Simulation summary

MnPtO4 (P2/m), temperature: 300 / Boltzmann equation in the hybrid HSE06 / mean relative phonon linewidth at room temperature (BTE, HSE06): 0.81 % / κC/(κP + κC) at room temperature (phonon BTE, HSE06): 0.51 %